Simulation summary

Calculations on YSn2 (space group Cmcm) with PBEsol + SOC yield a resistivity at 300 K with current parallel to a of 23 uOhm cm, a b-axis resistivity at 300 K of 26 uOhm cm and a ρc(300 K) of 16 uOhm cm. Calculations on K2PdHg2Cl8 (space group C2/m, #12) (+1.5% biaxial strain in the (100) plane) with PBEsol yield an average volume per atom of 27 Å³/atom. Calculations on Ca4In3 (space group R-3, #148) with r2SCAN yield a volume-specific absorption cross-section σ_abs/V of a small sphere in H₂O (400–700 nm) of 27 μm²/μm³ and a volume-specific absorption cross-section σ_abs/V of a small sphere in H₂O (700–1350 nm) of 5.6 μm²/μm³. With r²SCAN with HSE06's shift, we obtain for amorphous In66Sn20Mg14 oxide (remark: a learned potential made the glass) a RI at 633 nm of 2.095. Calculations on RhZn2Al (space group I-4m2, #119) with r2SCAN yield a zz component of the Rh electric-field-gradient tensor in its principal axis system of -4.32 ×10²¹ V/m², a quadrupole asymmetry parameter for rhodium of 0.00, a zz component of the Al electric-field-gradient tensor in its principal axis system of -1.19 ×10²¹ V/m², a quadrupole asymmetry parameter for aluminum of 0.00, an absolute value of eQV_zz/h at the aluminum nucleus of 4.24 MHz and a highest zero-field quadrupole resonance frequency of the Al nuclei of 1.27 MHz. With r2SCAN, we obtain for AgInZrS4 (space group Imma, #74) a heat of formation of -1.1 eV/atom. With HSE06, we obtain for a neutral arsenic monovacancy (VAs) in ThCdNAs (space group R-3m, #166) (32-atom cell) a theoretical E_gap (HOMO-LUMO) of 0.000 eV. Calculations on BaCaMgSbAs (space group Cmc21, #36) with r2SCAN yield a NLO coefficient d_powder of 13.2 pm/V, a maximum second-order NLO coefficient d for co-polarized fundamental and SH waves of 21.8 pm/V and a Miller's ratio of 0.031 pm/V. With r2SCAN, we obtain for a Hf3Zn gate on amorphous HfO2 (remark: a learned potential made the glass; this method failed a lab check: effective work function on HfO₂) an EWF of 3.55 eV. Calculations on non-crystalline Ti–Nb–O (22.2 at.% Ti, 9.5 at.% Nb and 68.3 at.% O) with r²SCAN+rVV10 (remark: a learned potential made the glass) yield a glass-limit thermal conductivity at 300 K from Cahill's formula of 1.1 W/m-K, a Cahill–Pohl κ_min(T → ∞) of 1.2 W/m-K, a longitudinal speed of sound of 5.76 km s⁻¹ and a vT of 3.08 km s⁻¹. Calculations on Sc2NiCu (space group Fm-3m, #225) with r2SCAN yield a 3d orbital population per Sc atom (occupied states) of 2.0, an occupied Sc 3d band center relative to the Fermi level of -2.03 eV, a 3d orbital population per Ni atom (occupied states) of 8.9, an occupied Ni 3d band center relative to the Fermi level of -2.01 eV, a 3d orbital population per Cu atom (occupied states) of 9.7 and an occupied Cu 3d band center relative to the Fermi level of -3.49 eV. Calculations on LaFe3Ge2 (space group P63/mmc, #194) with r2SCAN yield an average volume per atom of 17 Å³/atom. Calculations on P63/mmc Ti2AlN(0001) on P42/nmc ZrO2(001) with r²SCAN+rVV10 with HSE06 band edges (remark: this method failed a lab check: a barrier's change between two metals on one substrate) yield an n-type SBH of 0.66 eV and a p-type SBH of 5.03 eV. Calculations on AgAsO4 (space group C2/c, #15) with r²SCAN + SOC yield a r2SCAN band gap with spin-orbit coupling of 1.55 eV. With r²SCAN+rVV10, we obtain for non-crystalline Ta–Te–O (25.3 at.% Ta, 3.8 at.% Te and 70.9 at.% O) (remark: a learned potential made the glass; this method failed its lab check; its conductivities tend to be low) a thermal conductivity (Allen-Feldman, 600 K) of 0.726 W/m-K. With PBEsol+DMFT, we obtain for TaV2S3Se3 (space group Cm, #8) a theoretical energy gap of 0.0 eV. With r2SCAN, we obtain for CdBeSe2 (space group Pna21, #33) (at 600 K) a lattice thermal conductivity (κl) along [100] of 2.7 W/m-K, a κph ∥ b of 3.2 W/m-K and a κL along c of 3.0 W/m-K. Calculations on F-43m CdSe(110) on I-42d CuGaTe2(110) with r²SCAN+rVV10 (remark: this method missed its lab check) yield a conduction band offset of CdSe with respect to CuGaTe2 of -0.94 eV. Calculations on the (010) facet of Tl4SSe (space group C2/m, #12) (8.7 Å film) with PBEsol yield a surface energy γ of 0.3 J/m^2. With r²SCAN + SOC, we obtain for electrons in Zn2(HPO3)2·5H2O (space group P-1) a S at carrier concentration 1e+18 cm⁻³ and T = 300 K of -504 μV/K, a S at carrier concentration 1e+19 cm⁻³ and T = 300 K of -308 μV/K, a S at carrier concentration 1e+20 cm⁻³ and T = 300 K of -133 μV/K and a S at carrier concentration 1e+21 cm⁻³ and T = 300 K of -34 μV/K. Calculations on BaNbVO6 (space group P3, #143) (at 300 K) with r2SCAN yield a wavenumber below which vibrational modes carry 50% of the heat current of 50 cm⁻¹ and a wavenumber below which vibrational modes carry 90% of the heat current of 179 cm⁻¹. With r2SCAN, we obtain for LiAlI4 (space group I-4, #82) a heat of formation of -1.2 eV/atom. Calculations on RbKMnF4 (space group I4mm, #107) with r²SCAN+U yield a net magnetization of 0.0 Bohr magnetons per atom. With r2SCAN, we obtain for AgAlS2 (space group R-3m, #166) a lowest q = 0 optical phonon frequency ν_opt (minus sign if imaginary) of 68.00 cm⁻¹. Calculations on Tb2Ni2Al (space group Immm, #71) with r2SCAN yield a CIELAB lightness L* of 79, a CIE a* of -1, a yellowness (b*) of 2 and a CIELAB chroma C* of 2. With HSE06, we obtain for a random solid solution of B0.133Al0.867N (space group P63mc, #186) a K-valley conduction band energy relative to the VBM of 6.18 eV. Calculations on Cd4HgSe5 (space group I-4, #82) with Stillinger-Weber (force field) yield an isotropic shear modulus μ (Hill approximation) of 28.42 GPa, an isotropic Young's modulus in the Voigt–Reuss–Hill (VRH) scheme of 72.37 GPa, an elastic stiffness constant C11 of 87.10 GPa, an elastic stiffness constant C12 of 34.35 GPa, an elastic stiffness constant C13 of 37.97 GPa and an elastic stiffness constant C33 of 83.52 GPa. Calculations on free carriers (electrons) in C18H6Mg3O12 (space group R-3, #148) with r²SCAN + SOC yield a S at carrier concentration 1e+18 cm⁻³ and T = 600 K of -780 μV/K, a S at carrier concentration 1e+19 cm⁻³ and T = 600 K of -581 μV/K, a S at carrier concentration 1e+20 cm⁻³ and T = 600 K of -382 μV/K and a S at carrier concentration 1e+21 cm⁻³ and T = 600 K of -180 μV/K. With r2SCAN, we obtain for HfTiAl6 (space group P4/mmm, #123) a closest Al–Al contact distance of 2.80 angstrom, a shortest Ti–Al distance of 2.80 angstrom and a shortest Hf–Al distance of 2.84 angstrom. With r2SCAN, we obtain for a neutral barium monovacancy (VBa) in stillwellite-type BaBPO5 (Ba-rich) a defect formation energy of 11.6 eV. With HSE06+D3(BJ), we obtain for Bi2S2Se (space group R-3m) (+1.6% uniaxial strain along [1-100]) a theoretical energy gap of 1.2 eV. With r²SCAN+rVV10, we obtain for Au3Sn2Bi2 (space group C2/m, #12) a reflectivity (450 nm) of 73 %, a reflectivity (550 nm) of 76 %, a reflectivity (633 nm) of 74 % and a reflectivity (650 nm) of 74 %.